Computed values

Calculations on a neutral Se vacancy in Ge(SeO3)2 in P21/c (Se-rich) with r²SCAN yield a total moment difference (final − initial) of 0.0 Bohr magnetons. Calculations on a neutral vacancy on the molybdenum sublattice (V_Mo) in α-zinc molybdenum oxide (site 2i at 0.49 0.01 0.24, Mo-rich) with r²SCAN yield a total moment difference (final − initial) of 0.0 Bohr magnetons.